DFT results

- Sr2Mg3Al (R-3m): r2SCAN resistivity times mean free path along worst axis 17.1 ×10⁻¹⁶ Ω m²
- AgVF6 (P42/mcm): r2SCAN distance to the next valence band 0.07 eV
- CoPd (P3m1), point defect Li_Pd (site 3 of 6), Li doping level: 16.7%: PBEsol density of states within about 0.4 eV of the Fermi level 0.950 states/eV per atom, spin polarisation near the Fermi level -53.23 %, net spin moment of the cell 11.57 μB, largest spin moment on one atom 1.855 μB
- LaAl(PO4)2 (P-3): r²SCAN shifted to the HSE06 gap onset of direct absorption at 1 per μm 7.50 eV, calculated onset above band gap 0.07 eV, onset of direct absorption at 10 per μm 7.61 eV, direct absorption at 589 nm 0.00 per μm, efficiency of an ideal solar cell 0.5 μm thick by direct absorption 0.0 %
- CaRhNiSi2 (I-4m2), +1.2% uniaxial strain along [110]: HSE06 lowest optical phonon at the zone centre (negative if imaginary) 172.5 cm⁻¹
- CaIrZnGa (Cmc21): r2SCAN bulk modulus 60 GPa
- NbMoZn4 (F-43m): r2SCAN states at the Fermi level 0.43 per eV per atom
- full-Heusler Co2MnAl(100)/tetragonal BiOCl(001) interface: r²SCAN+rVV10 shortest distance across 2.38 Å
- CaEuPb2 (P4/mmm): r2SCAN electrons per atom (filled shells, Pb 6p) 3.0, band centre from the Fermi level (filled shells, Pb 6p) -1.91 eV
- Ba2CaTe3 (P-3m1), point defect Eu_Ca, at the chemical potential limit most favorable to the defect: r²SCAN+rVV10 with HSE06 band edges formation energy with Fermi level at valence band top (charge +1) -0.61 eV, formation energy with Fermi level at valence band top (charge 0) -0.05 eV
- Ag2SiTe3 (Cmc21): HSE06 with spin–orbit coupling undoped Seebeck coefficient (600 K) -65 μV/K, undoped Seebeck coefficient (900 K) 23 μV/K
- InSnF4 (P-1): r2SCAN field gradient Vzz (In) -11.4 ×10²¹ V/m², field gradient's asymmetry (In) 0.21, quadrupole coupling size (In) 213 MHz, highest NQR line (In) 35.4 MHz